rev-vdW-DF2 run on hexagonal Al2C [P63/mmc, No. 194] finished: lowest optical phonon at the zone centre (negative if imaginary) = 108.5 cm⁻¹